First-principles data

We ran r2SCAN on La2Ir3GaSi4 in P-4m2 (at 3 GPa) and found that its density of states within about 0.2 eV of the Fermi energy is 0.581 states/eV per atom.
When Al2 In2 Sr3 in No. 71 is calculated with r2SCAN, the wavelength of the reflectance dip is 580 nm and the reflectance at the dip is 45 %.
When Ir1 La6 Se5 in No. 12 is calculated with r²SCAN+rVV10, the bulk modulus K is 66 GPa.
We ran r2SCAN on Ge7 Ni4 Sc4 in No. 139 and found that its volume per atom is 15 Å3/atom.
We ran r2SCAN on Ti2Ni3Al in P4/mmm and found that its mean Bader atomic volume of titanium is 9.8 Å^3, its mean Bader atomic volume of nickel is 16.8 Å^3 and its mean Bader atomic volume of aluminum is 7.2 Å^3.
We ran r²SCAN shifted to the HSE06 gap on Al1 N1 O1 Sr1 in No. 29 and found that its n(0) is 1.93, its ε∞ is 3.73, its refractive index n (λ = 589 nm) is 1.97, its Δn(λ → ∞) is 0.073, its birefringence Δn at 589 nm is 0.084 and its Abbe number Vd is 30.
When Co2 Hf2 Pd13 Ti3 in No. 123 is calculated with PBEsol+DMFT at 600 K with a fixed double counting, the minimum of the magnetic-ion character at the VBM and at the CBM (DMFT, 0 if gapless or if the gap is set by a wide band) is 0.00 %.
We ran r²SCAN+U on Cu2 Ni1 O4 Sn1 in No. 10 and found that its volume per atom is 12 Å3/atom.
When Cu1 Fe1 Ti2 in No. 225 is calculated with r2SCAN, the interband part of Im ε(ω) at a photon energy of 3 eV is 19 and the interband part of Im ε(ω) at a photon energy of 5 eV is 8.9.
When clinopyroxene LiCrGe2O6 in No. 14 is calculated with PBEsol, the formation energy per atom is -1.9 eV per atom.
When Cu1 Fe1 Ga4 Mg2 in No. 38 is calculated with r2SCAN, the modulus of elasticity in shear is 36.5 GPa, the E is 95.4 GPa, the negative ratio of transverse to axial strain is 0.31, the theoretical density is 5.79 g cm⁻³, the hydrostatic bulk modulus is 82.9 GPa and the universal elastic anisotropy (AU) is 0.28.
When Bi1 Ir1 Th1 in No. 216 is calculated with r²SCAN+rVV10, the calculated E_gap with SO coupling is 0.00 eV.
When Al4 Ru1 Sr1 in No. 51 is calculated with r2SCAN, the interband part of Im ε(ω) at a photon energy of 0.5 eV is 30, the interband part of Im ε(ω) at a photon energy of 0.75 eV is 23, the interband part of Im ε(ω) at a photon energy of 1 eV is 15, the interband part of Im ε(ω) at a photon energy of 1.25 eV is 13, the interband part of Im ε(ω) at a photon energy of 1.5 eV is 13 and the interband part of Im ε(ω) at a photon energy of 2 eV is 17.
We ran r²SCAN+U on YWO4 in Cmmm and found that its separation of the two highest valence bands in the VBM spin channel is 0.00 eV.
We ran r2SCAN on Al1 Hf2 Nb1 in No. 63 and found that its calculated band gap is 0.0 eV.
When holes in SiAs2Te4 in R-3m is calculated with r²SCAN + spin-orbit coupling (remark: The undoped crystal's own electrons and holes change the coefficient by 10 μV/K or more up to 10²⁰ per cm³ at 300 K, up to 10²⁰ at 600 K and up to 10²¹ at 900 K, and the second set's often at heavier doping and lower temperature too. Those values, of which some even have their sign reversed, hang on the overlap, and on giving electrons and holes the same relaxation time. r2SCAN can close a real gap. HSE06 gives these bands a gap of 0.02 eV), the Seebeck coefficient α for a doping density of 1e+18/cm³ at 900 K is -21 uV/K, the Seebeck coefficient α for a doping density of 1e+20/cm³ at 900 K is 18 uV/K and the Seebeck coefficient α for a doping density of 1e+21/cm³ at 900 K is 81 uV/K.